DFT results

formula; space group; method; colour CIELAB (L*); colour CIELAB (a*); colour CIELAB (b*); colour CIELAB (C*)
Sn3S4; R-3m; r2SCAN+rVV10; 63; -5; -12; 13
SrAu5Al3; Cmcm; r2SCAN meta-GGA; 85; -1; 9; 9
BaRhPtBi2; P21/m; r2SCAN+rVV10; 74; 2; 9; 10
AgAuF; P3m1; r2SCAN meta-GGA; 64; -1; 2; 2
Ti6Ni7Al16; Fm-3m; r2SCAN meta-GGA; 79; -2; 8; 8
La2GeS5; Pbam; r2SCAN meta-GGA; 59; 2; -2; 3
BaRuAs; P4/nmm; r2SCAN+rVV10; 65; 7; -5; 9
Mg5Pt6Zn; Cmmm; r2SCAN meta-GGA; 82; 2; 3; 4